Calculated properties

formula; space group; theory; remark; result
Sn3CoRe2; Cmmm; HSE03; -; unit-cell volume (Z = 2) 229.1 Å³
NbP6O12; R-3; vdW-DF2; -; "unit-cell volume (hexagonal axes) 883.2 Å³; number of formula units Z 3"
AlCrVC; P-3m1; r2SCAN; -; "unit-cell volume 92.96 Å³; number of formula units Z 2"
ordered InSb0.2As0.8; R3m; MACE-MPA-0 (machine-learned potential); -; "unit-cell volume (hexagonal axes) 929.9 Å³; number of atoms in the cell 30"
ZrSiC2; P3m1; PBE; -; "unit-cell volume 107.7 Å³; number of atoms in the cell 8"
Al6Zn6YGd2; Fmmm; PBEsol; -; "unit-cell volume 1079 Å³; number of atoms in the cell 60"
Zn2OS; R3m; r2SCAN+rVV10; -; "unit-cell volume (hexagonal axes, Z = 3) 183.6 Å³; volume per atom 15.30 Å³"
InSc2Se; R-3m; PET-OMat-S (machine-learned potential); -; "unit-cell volume (hexagonal axes) 272.1 Å³; number of atoms in the cell 12; volume per atom 22.68 Å³"
HgP2; Pna2_1; SevenNet-l3i5 (machine-learned potential); -; "unit-cell volume (Z = 4) 288.0 Å³; volume per atom 24.00 Å³"
Sn3O5; P2_1/c; r2SCAN+rVV10; -; unit-cell volume (Z = 4) 434.2 Å³
titanium; Pm-3n; r2SCAN; -; "unit-cell volume 142.0 Å³; number of atoms in the cell 8"
RuZr2BaGe; P4/nmm; PBEsol; -; "unit-cell volume 249.3 Å³; number of atoms in the cell 10; volume per atom 24.93 Å³"
NiHfGe2Si2; F222; PBE; -; unit-cell volume (Z = 4) 378.2 Å³
Pd2LuLi2; I4/mmm; r2SCAN; -; "unit-cell volume 168.9 Å³; number of atoms in the cell 10"
Cd4Pt; Ccce; PBEsol; doubtful; "unit-cell volume 458.3 Å³; number of formula units Z 4"
IrOsB2; P-6m2; r2SCAN; -; "unit-cell volume 41.96 Å³; number of formula units Z 1"
Cs2AgVS4; Fddd; LDA; -; unit-cell volume (Z = 8) 1789 Å³
Co6ZrYB4; P6/mmm; PBE; -; "unit-cell volume (12 atoms) 127.2 Å³; volume per atom 10.60 Å³"
MoTi2; I4/mmm; PET-OMat-S (machine-learned potential); -; "unit-cell volume 99.76 Å³; number of formula units Z 2; volume per atom 16.63 Å³"
NbAlSn2O6; Pmm2; PBEsol; doubtful: it relaxed to a cell whose proportions differ from the given one's by over 8%; unit-cell volume (Z = 1) 123.3 Å³
Ba3Ce2O7; I4/mmm; r2SCAN; -; "unit-cell volume 441.1 Å³; number of formula units Z 2"
Ge; Im-3m; PBEsol; -; "unit-cell volume 36.75 Å³; number of atoms in the cell 2"
BaHN; I4mm; TPSS; -; unit-cell volume (Z = 2) 104.6 Å³
NaCl-type neptunium antimonide; -; r2SCAN+rVV10; -; unit-cell volume (8 atoms) 251.6 Å³